- NH4TiOF3 [Pma2, orthorhombic]: r2SCAN+rVV10 cell volume V (20 atoms) 176.4 Å³
- HfSi2O6 [C222]: MACE-MPA-0 (machine-learned potential) cell volume V 307.6 Å³, number of atoms in the cell 18, volume per atom 17.09 Å³
- RhTeS2 [C2/m, monoclinic]: PET-OMAD-S (machine-learned potential) cell volume V (8 atoms) 165.4 Å³, volume per atom 20.68 Å³
- InGaAs2 [P3m1]: DFT (PBE) cell volume V 106.6 Å³, number of formula units Z 1
- RbCsTe [F-43m, cubic]: PET-OMAD-S (machine-learned potential) cell volume V (Z = 4) 641.1 Å³
- AlPt2Ni2 [C2/m, monoclinic]: DFT-LDA cell volume V 126.2 Å³, number of formula units Z 2
- Zr3HfSr2Ba2O12 [P4mm, tetragonal]: MACE-MPA-0+D3(BJ) (machine-learned potential) cell volume V 294.2 Å³, number of formula units Z 1
- CdZn2Mg3Se3Te3 [Cm, monoclinic]: PET-MAD-S 1.6 (machine-learned potential) cell volume V 686.7 Å³, number of atoms in the cell 24
- HfZrS4 [P-3m1]: PBE+D3(BJ) cell volume V 129.9 Å³, number of formula units Z 1
- Pb3RuY3Ge2 [P-62m, hexagonal]: DFT (PBEsol) cell volume V 207.8 Å³, number of formula units Z 1, volume per atom 23.08 Å³
- YPSe4 [P-1, triclinic]: PET-MAD-S 1.6+D3(BJ) (machine-learned potential) cell volume V (12 atoms) 323.5 Å³, volume per atom 26.96 Å³
- RbTaF6 [Fm-3m]: r2SCAN meta-GGA cell volume V (32 atoms) 840.8 Å³, volume per atom 26.27 Å³
- PuIF [P4/nmm, tetragonal]: r2SCAN+rVV10 cell volume V (6 atoms) 143.5 Å³, volume per atom 23.91 Å³
- alpha-B2O3 [P3121, trigonal]: MACE-MPA-0+D3(BJ) (machine-learned potential) cell volume V (Z = 3) 141.1 Å³
- GeSb2Te4 [I-4m2, tetragonal]: RPBE cell volume V 479.2 Å³, number of formula units Z 2
- PdNi4Mn [F-43m, cubic]: r2SCAN meta-GGA cell volume V 289.0 Å³, number of formula units Z 4, volume per atom 12.04 Å³
- HoRa2AsO6 [Fm-3m, cubic]: r2SCAN meta-GGA cell volume V 567.6 Å³, number of formula units Z 4
- BN [P-6m2, hexagonal]: r2SCAN+rVV10 cell volume V (Z = 2) 35.23 Å³
- PtIn6Ge2O9 [Fm-3m]: r2SCAN meta-GGA cell volume V 1032 Å³, number of formula units Z 4
- Cu3Ti4 [I4/mmm, tetragonal]: EAM (force field) cell volume V (14 atoms) 213.1 Å³
- Hg5S4Te [R3m, rhombohedral]: PET-MAD-S 1.6 (machine-learned potential) cell volume V (hexagonal axes) 834.8 Å³, number of formula units Z 3, volume per atom 27.83 Å³
- TiZrSi2 [P21/m, monoclinic]: PET-OMAD-S (machine-learned potential) cell volume V 127.8 Å³, number of formula units Z 2, volume per atom 15.98 Å³
- tetragonal V5Si3: PBE0 cell volume V (32 atoms) 403.2 Å³
- AlSc3N4 [P21/m, monoclinic]: DFT (PBEsol) cell volume V 168.0 Å³, number of formula units Z 2
- AlIn4Sb5 [R3m, rhombohedral]: PET-OMAD-S (machine-learned potential) cell volume V (hexagonal axes) 1004 Å³, number of formula units Z 3
- Nd2Mg3Te5 [P-3m1]: r2SCAN+rVV10 cell volume V (Z = 1) 285.0 Å³
- cubic perovskite CsGeCl3: rev-vdW-DF2 cell volume V (Z = 1) 148.4 Å³
- Ti4Se3S [C2]: HSE06 hybrid DFT cell volume V 258.8 Å³, number of atoms in the cell 16, volume per atom 16.17 Å³
- Al4NP3 [R3m, rhombohedral]: r2SCAN meta-GGA cell volume V (hexagonal axes) 428.3 Å³, number of atoms in the cell 24
- Mo2WNbTe8 [Pmm2, orthorhombic]: rev-vdW-DF2 cell volume V (Z = 1) 306.7 Å³
- Cd4S2SeTe [P-4m2, tetragonal]: r2SCAN meta-GGA cell volume V 228.1 Å³, number of formula units Z 1, volume per atom 28.52 Å³
- V6Ru7 [R-3m]: r2SCAN meta-GGA cell volume V (hexagonal axes, 39 atoms) 523.2 Å³, volume per atom 13.42 Å³